DFT results

In5P2As3 (I-4m2) by WC → average volume per atom 27.4 Å³ per atom
monoclinic CuV$_2$(NH$_3$)$_2$O$_6$ (P2/c, no. 13) by r2SCAN+U → magnetization M 0.00 μB per atom
Ba2La4Sb3N2 (I4/mmm) by r2SCAN+rVV10 → reflectivity for light of wavelength 450 nm 38 %, reflectivity for light of wavelength 550 nm 31 %, reflectivity for light of wavelength 633 nm 30 %, reflectivity for light of wavelength 650 nm 30 %
Yb2Pd2Cd (P4/mbm) by r2SCAN → absorptive part of the interband relative permittivity at 3 eV 6.9, absorptive part of the interband relative permittivity at 5 eV 4.3